* MgIn₂GeO₆ [R3]: r²SCAN conventional cell volume (hexagonal axes, 30 atoms) 330.1 Å³
* NbZr₂Zn₃ [P4/mmm]: GGA-PBEsol conventional cell volume (Z = 1) 102.4 Å³
* NaAuGa₂Te₄ [P1]: r2SCAN+rVV10 conventional cell volume 245.8 Å³, number of atoms in the cell 8, volume per atom 30.73 Å³
* NaCa₄Pb₁₃Sb₂ [P4/m]: r²SCAN conventional cell volume (Z = 1) 590.8 Å³, volume per atom 29.54 Å³
* NbO₂F [P-1]: r²SCAN conventional cell volume 364.6 Å³, number of formula units Z 6
* Na₃Al₂V₃O₁₂ [Ia-3d]: r²SCAN conventional cell volume (Z = 8) 1770 Å³
* Pb2InS2I [R3m]: r²SCAN conventional cell volume (hexagonal axes, 18 atoms) 563.8 Å³, volume per atom 31.32 Å³
* Nb₂O₅ [Cm]: GGA-PBEsol conventional cell volume 532.2 Å³, number of atoms in the cell 42, volume per atom 12.67 Å³